Calculated properties

SrCoNiP2 (space group I-4m2, no. 119) by DFT-PBEsol => polycrystalline transverse sound velocity 2.741 km/s, Θ_D (elastic) 361.1 K
Cu2Ni4Pd (space group Cm, no. 8) by EAM (force field) => polycrystalline transverse sound velocity 2.547 km/s, Θ_D (elastic) 372.8 K
La2Rh4NiPtB2 (space group I4/mmm, no. 139) by PET-OMat-S (machine-learned potential) => polycrystalline transverse sound velocity 2.320 km/s, Θ_D (elastic) 310.9 K
Lu2NO (space group Imma, no. 74) by SevenNet-l3i5 (machine-learned potential) => polycrystalline transverse sound velocity 2.794 km/s, Θ_D (elastic) 394.3 K